1. AgH2Ni3O12P3 (C2/c, no. 15): r²SCAN+U NV (300 K) 5.9e+20 cm⁻³, splitting between the top valence band and the next same-spin band 0.00 eV, energy spacing ΔE between the α- and β-spin valence-band tops 0.02 eV
2. AgOZr3 (Pm-3m, no. 221): r2SCAN lightness (L*) 79, redness (a*) -1, CIELAB b* (+ yellow, − blue) -1, chroma C* 1
3. TaZn3 (Pm-3m, no. 221): r2SCAN formation energy from the elements -0.1 eV atom⁻¹
4. (010) Fe10O11 surface (P-1, no. 2), top layer half a layer of O, then Fe and O, from the bulk band edges: r²SCAN+U E_vac − E_VBM 4.6 eV
5. CsCmO2 (P63/mmc): HSE06 calculated band gap 3.4 eV
6. SrC2 (P-1): r2SCAN ρ_calc 3.63 g/cm³, E_coh per atom 5.76 eV atom⁻¹; vs experiment: SrC2 (I4/mmm): density 3.19 g/cm³ (pycnometry)
7. C20H18FeO (P21, no. 4): r²SCAN+rVV10 mean Bader charge on iron atoms 0.84 e, mean Bader charge on carbon atoms -0.05 e, mean Bader charge on oxygen atoms -1.07 e
8. BCo3FeY (P6/mmm, no. 191): r2SCAN calculated band gap 0.0 eV